{"compound": "Ti2ZnSb3", "space_group": "#115", "method": "r2SCAN meta-GGA", "5p-projected electron count per Sb site in the occupied bands": 3.7, "occupied Sb 5p band centre relative to E_F [eV]": -3.00}
{"compound": "LiSrB3S6", "space_group": "#9", "system": "mobile holes (h⁺)", "method": "r²SCAN + spin-orbit coupling", "S (900 K, doping 1e+18 cm⁻³) [μV/K]": 750, "S (900 K, doping 1e+19 cm⁻³) [μV/K]": 552, "S (900 K, doping 1e+20 cm⁻³) [μV/K]": 353, "S (900 K, doping 1e+21 cm⁻³) [μV/K]": 155}
{"compound": "CuAlS2", "space_group": "#84", "system": "fixed CuAlSe2 cell", "method": "HLE17", "calculated lowest direct bandgap [eV]": 4.021, "experiment": "unstrained CuAlS2 (chalcopyrite, I-42d): band gap 3.5 eV (298 K)"}
{"compound": "CaSn2F6", "space_group": "#2", "method": "HSE06 hybrid DFT", "calculated E_g (direct) [eV]": 4.37, "calculated band gap with SOC [eV]": 4.28, "calculated smallest same-k valence-to-conduction gap with SOC [eV]": 4.36}
{"compound": "fcc NpH2", "method": "r2SCAN meta-GGA", "net magnetization [μB per atom]": 0.00}
{"compound": "Y2Ga3Si2", "space_group": "#12", "method": "r2SCAN meta-GGA", "elastic modulus c11 [GPa]": 176, "elastic modulus c12 [GPa]": 46.3, "elastic modulus c13 [GPa]": 30.7, "elastic modulus c22 [GPa]": 150, "elastic modulus c23 [GPa]": 60.1, "elastic modulus c33 [GPa]": 141}
{"compound": "CaMg2ZnBi2N6", "space_group": "#1", "method": "r²SCAN+D3(BJ)-ATM", "conduction-band effective mass [m₀]": 0.14}
{"compound": "Ag4In5Ga2", "space_group": "P-1", "method": "r2SCAN meta-GGA", "average QTAIM charge of Ag [e]": -0.29, "average QTAIM charge of In [e]": 0.18, "average QTAIM charge of Ga [e]": 0.12}
{"compound": "Sc3Au4Ga2", "space_group": "#12", "method": "r2SCAN meta-GGA", "hyperbolic spectral bandwidth Δ(ħω) [eV]": 0.00, "⟨ε_2^inter⟩ (800–2500 nm)": 33}
{"compound": "half-Heusler ScNiSb", "method": "r2SCAN meta-GGA", "modulus of rigidity (G) [GPa]": 74.3, "modulus of elasticity in tension [GPa]": 183, "Poisson's ratio (μ)": 0.23, "crystallographic density D_x [g/cm³]": 6.67, "bulk modulus [GPa]": 113, "universal anisotropy index (5G_V/G_R + K_V/K_R − 6)": 0.01}
{"compound": "NaLi2IrCl6", "space_group": "R3", "method": "HSE06 hybrid DFT", "calculated band-gap energy [eV]": 3.68}
{"compound": "NaClO4·2H2O", "space_group": "P-1", "method": "r²SCAN+rVV10", "atomic volume [Å³ per atom]": 10.7}